First-principles data

| Compound | Space group | Case | Theory | Remark | Formation energy [eV per atom] | expt. |
|---|---|---|---|---|---|---|
| Sc6PtAl3 | P21/m | - | r2SCAN | - | -0.55 | - |
| In(OH)3 | R-3 | - | r2SCAN | - | -1.36 | In(OH)3 (Im-3): formation enthalpy -895 kJ/mol (298 K) |
| Rh2Ag3AuZn6 | I4mm | - | r2SCAN | - | -0.24 | - |
| ZrIrSi | Pnma | - | r2SCAN | - | -1.20 | - |
| wurtz-kesterite Li2ZnSnS4 | - | - | HSE06 | - | -1.02 | - |
| RuAl5Cu2 | P-6m2 | - | PBEsol | - | 0.10 | - |
| Sr6Ag3Au | P21/m | - | r2SCAN | - | -0.30 | - |
| Zr4AlC3 | P63/mmc | - | LDA | - | -0.83 | - |
| NiSn(BO3)2 | R-3 | - | HSE06 | - | -2.08 | - |
| La2Pt2Pd4B | I4/mmm | - | PBEsol | - | -0.82 | - |
| TeOBr2I2 | C2/m | - | rMS-RPBEl | doubtful: it includes the strain energy of another functional's geometry | -0.08 | - |
| TeSe2 | P2 | - | r²SCAN+rVV10 | - | 0.02 | - |
| Ni2HfSn | P63/mmc | - | r2SCAN | - | -0.50 | - |
| BaTi12Se16 | P-1 | - | r2SCAN | - | -1.44 | - |
| Ir3Te4Se2 | C2/m | - | r2SCAN | - | -0.33 | - |
| Na9AsTe3 | Pm-3m | - | HSE06 | doubtful: it includes the strain energy of another functional's geometry | -0.85 | - |
| Co(BC4N4)2·2H2O | C2 | - | r²SCAN+rVV10 | - | -0.06 | - |
| TiPdP | P-62m | - | r2SCAN | - | -0.97 | - |
| Pd5O8 | F-43m | - | r2SCAN | - | -0.37 | - |
| HfZr3In2 | P-3m1 | - | r2SCAN | - | -0.31 | - |
| Ca2Co2Ga3 | C2/m | - | r2SCAN | - | -0.29 | - |
| BaAlCuS3 | Cmcm | - | PET-MAD-S 1.6 (machine-learned potential) | - | -1.40 | - |
| Pt4S5Te3 | Pm | two-dimensional crystal, 1-layer slab | HSE06+D3(BJ) | doubtful: it includes the strain energy of another functional's geometry | -0.34 | - |
| LiCoPd2 | P-6m2 | - | r2SCAN | - | -0.11 | - |